DFT results

DFT (r2SCAN) gives NiPd7Al8 (R3, #146) a volume of the conventional unit cell (hexagonal axes, 48 atoms) of 677.6 Å³.